Compound; Space group; Theory; Result
KAcS₂; R-3m, rhombohedral; HSE06; "cell volume V (hexagonal axes) 374.4 Å³; number of atoms in the cell 12"
beta-HScO₂; -; PBEsol; "cell volume V 74.37 Å³; number of formula units Z 2"